r2SCAN + spin-orbit coupling run on Rb₅SiO₅H in C2/m, free holes (remark: The holes are so heavy that they may hop rather than move in bands, which the calculation assumes) finished: Seebeck coefficient S at T = 300 K and doping concentration 1e+18 cm⁻³ = 768 μV K⁻¹, Seebeck coefficient S at T = 300 K and doping concentration 1e+19 cm⁻³ = 569 μV K⁻¹, Seebeck coefficient S at T = 300 K and doping concentration 1e+20 cm⁻³ = 371 μV K⁻¹, Seebeck coefficient S at T = 300 K and doping concentration 1e+21 cm⁻³ = 172 μV K⁻¹
r2SCAN+SOC run on Nb3Mo5CN7 in Pm, neutral Nb-on-Mo antisite (site 2 of 5), 32-atom cell, from the pure elements (remark: doubtful: it includes the strain energy of another functional's geometry) finished: defect formation energy = -1.36 eV
DFT-r2SCAN run on AuAsO₃ in C2/m finished: reflectivity at 450 nm = 19 %, reflectivity at 550 nm = 17 %, reflectivity at 633 nm = 16 %, reflectivity at 650 nm = 16 %
the study of a defect (r2SCAN, against HSE06's band edges, with one trapped carrier's self-interaction removed) run on Ge₃N₄ in P31c, Al at the Ge position (Al_Ge) finished: mid-gap defect formation energy in the most favourable chemical-potential limit = 0.55 eV
r2SCAN+rVV10 run on Y₂SbTe in P4/mmm (remark: metallic, and in good metals electrons carry most of the heat) finished: κ_e at 300 K (Wiedemann–Franz, r2SCAN) = 31 W/mK, bulk-to-shear modulus ratio = 1.71, v_l = 4.47 km/s, sound velocity v_T (shear mode) = 2.56 km/s, average sound speed v_avg = 2.84 km/s, Debye temperature = 275 K, minimum lattice thermal conductivity κ_min = 0.56 W/mK
DFT-r2SCAN run on Mg₆GeO₈ in Fm3̄m, 300 K finished: κ_lat = 15 W/mK, monoisotopic lattice thermal conductivity = 15 W/mK, lattice thermal conductivity κ_L for 100 nm grains = 9.0 W/mK, lattice contribution to the thermal diffusivity = 4.9 mm²/s, isochoric heat capacity Cv = 3.06 MJ/(m³ K), C_v-weighted anharmonic phonon linewidth as % of frequency = 1.1
DFT-PBEsol run on ScZr4Tl5 in P4/mmm finished: theoretical band gap = 0.00 eV
DFT-r2SCAN run on RuRh6Ga in P4/mmm finished: stiffness matrix element C11 = 417 GPa, stiffness matrix element C12 = 192 GPa, stiffness matrix element C13 = 193 GPa, stiffness matrix element C33 = 396 GPa, stiffness matrix element C44 = 158 GPa, stiffness matrix element C66 = 179 GPa
DFT-r2SCAN run on Fe3Se4 in I41 finished: AFM–PM transition temperature T_N = 453 K, mean-field ordering temperature = 1350 K, Curie–Weiss temperature = -1440 K, width of the magnon spectrum = 230 meV, highest magnon speed = 44 km/s, velocity of the slowest spin waves = 23 km/s
Tersoff (force field) run on GeSi₅ in P3̄m1, uniaxial [0001] strain of +2% finished: cell volume per atom = 20.7 Å3/atom
DFT-r2SCAN run on RhNi₄Ti in P6/mmm finished: magnetic moment = 0.24 μB/atom
DFT-r2SCAN run on Pt₂PdBaSi₂ in P3̄m1 finished: bare Drude plasma energy = 5.53 eV, minimum unscreened plasma energy over polarizations = 1.57 eV, lowest volume plasmon energy E_p = 12.19 eV, localised surface plasmon Q factor (−ε_1/ε_2) for 633 nm light = 0.01, solar-weighted absorptance of an optically thick sample = 39 %, visible light transmittance of a 10 nm film = 39 %
r2SCAN+D3(BJ) run on Ga₂Mg₂S₅ in P3̄m1, +1% biaxial strain parallel to (0001) finished: cell volume per atom = 20.1 Å3/atom
r2SCAN with HSE06 band edges run on MgBa₂Si₂O₇ in C2/c, Al at the Mg position (Al_Mg) finished: unpaired-spin count for q = +1 = 0.00, unpaired-spin count for q = 0 = 1, unpaired-spin count for q = -1 = 0.00
DFT-r2SCAN run on Sr2ZnGeN in P21/m finished: magnetic moment = 0.05 μB/atom
DFT-HSE06 run on GaPb₂NaBr₆ in R3 finished: theoretical band gap = 3.17 eV